We ran PBEsol, with HSE06's band energies on zinc-blende CuBr and found that its ambipolar mobility is 50 cm²/(V s).